DFT results

When LaPd$_{2}$Sn$_{2}$ (C2/m, monoclinic) is calculated with r2SCAN meta-GGA, the hull distance is 29 meV atom⁻¹, the cohesive energy E$_{c}$ is 4.56 eV atom⁻¹, the N(E$_{F}$) is 0.50 per eV per atom, the unrenormalized Sommerfeld coefficient γ$_{0}$ is 5.95 mJ/(mol K²), the ρ is 8.46 g/cm^3 and the spin-orbit-corrected formation energy per atom is -0.830 eV atom⁻¹.
When Pd$_{3}$PtAs$_{8}$ (R$\bar{3}$, rhombohedral) is calculated with PET-MAD, by thermodynamic integration, the T$_{m}$ (universal MLIP) is 1139 K, the heat of fusion by a universal potential is 444 kJ/mol and the volume change on fusion calculated with a universal interatomic potential is 8.5 %.
When MgMnHfSe$_{4}$ (Imma, orthorhombic) is calculated with r2SCAN meta-GGA, the entropy of lattice vibrations at 50 K is 37.8 J/(mol K), the entropy of lattice vibrations at 100 K is 102.2 J/(mol K), the entropy of lattice vibrations at 200 K is 200.2 J/(mol K), the entropy of lattice vibrations at 298 K is 265.3 J/(mol K), the entropy of lattice vibrations at 600 K is 383.6 J/(mol K) and the entropy of lattice vibrations at 1000 K is 472.5 J/(mol K).
We ran r2SCAN meta-GGA on ZnWN$_{2}$ (P6$_{3}$mc, hexagonal) and found that its hull distance is 12 meV atom⁻¹, its cohesive energy E$_{c}$ is 5.19 eV atom⁻¹, its N(E$_{F}$) is 0.014 per eV per atom, its unrenormalized Sommerfeld coefficient γ$_{0}$ is 0.12 mJ/(mol K²), its ρ is 10.91 g/cm^3 and its spin-orbit-corrected formation energy per atom is -0.419 eV atom⁻¹.
When VFeCoGe (F$\bar{4}$3m, cubic) is calculated with r2SCAN meta-GGA, the hull distance is 112 meV atom⁻¹, the cohesive energy E$_{c}$ is 4.67 eV atom⁻¹, the N(E$_{F}$) is 0.30 per eV per atom, the unrenormalized Sommerfeld coefficient γ$_{0}$ is 2.80 mJ/(mol K²) and the ρ is 8.49 g/cm^3.
When Sc$_{3}$Co$_{2}$ (R$\bar{3}$, rhombohedral) (double counting: fixed, bands: pbesol, kelvin: 600) is calculated with PBEsol+DMFT at 600 K with a fixed double counting, the relative DMFT spectral weight of the magnetic ions at the poorer gap edge (taken as 0 for no gap or a gap set by a wide band) is 0.00 % and the electronic heat capacity coefficient by DMFT is 9.20 mJ/(mol K²).
When inverse trirutile Cr2WO6 (P42/mnm) is calculated with harmonic phonons (r2SCAN+U+rVV10, with PBEsol+U's Born charges), the r2SCAN+U top-to-bottom frequency ratio of the first phonon gap (1 if gapless) is 1.07, the vibrational zero-point energy at the r2SCAN+U level is 78.0 meV atom⁻¹, the S$_{vib}$ (298 K, r2SCAN+U) is 135.9 J/(mol K) and the vibrational heat capacity C$_{v}$ at 298 K from r2SCAN+U harmonic phonons is 159.3 J/(mol K).
We ran r2SCAN meta-GGA on PuZrH$_{4}$ (P4/mmm, tetragonal) and found that its hull distance is 39 meV atom⁻¹, its cohesive energy E$_{c}$ is 3.64 eV atom⁻¹, its N(E$_{F}$) is 0.26 per eV per atom, its unrenormalized Sommerfeld coefficient γ$_{0}$ is 3.66 mJ/(mol K²), its ρ is 8.77 g/cm^3 and its spin-orbit-corrected formation energy per atom is -0.591 eV atom⁻¹.
When W$_{2}$IrCo (I4/mmm, tetragonal) is calculated with PBEsol+DMFT, the electronic specific heat coefficient is 5.176 mJ/(mol K²).
When Cu$_{3}$NiTe$_{3}$Se (R3m, rhombohedral) is calculated with PBEsol+DMFT, the electronic specific heat coefficient is 10.424 mJ/(mol K²).
When CuMn$_{2}$Se$_{2}$S$_{2}$ (F$\bar{4}$3m, cubic) is calculated with r2SCAN meta-GGA, the hull distance is 8 meV atom⁻¹, the cohesive energy E$_{c}$ is 3.76 eV atom⁻¹, the N(E$_{F}$) is 0.36 per eV per atom, the unrenormalized Sommerfeld coefficient γ$_{0}$ is 6.02 mJ/(mol K²) and the ρ is 4.98 g/cm^3.
When Cd$_{11}$Zn$_{4}$AlPTe$_{15}$ (Cm, monoclinic) (element: P) is calculated with r2SCAN, harmonic, the upper-to-lower edge frequency ratio of the lowest phonon band gap (r2SCAN, 1 if no gap) is 1.55, the phonon zero-point energy computed with the r2SCAN functional is 21.5 meV atom⁻¹, the vibrational contribution to the entropy at 298 K using the r²SCAN functional is 1430 J/(mol K), the r2SCAN P-projected mean phonon frequency ⟨ω⟩ is 286 cm^-1, the average force constant of the P atoms from the r2SCAN meta-GGA is 163 N/m and the one-dimensional root-mean-square displacement of phosphorus at 0 K from r2SCAN is 0.0527 angstrom.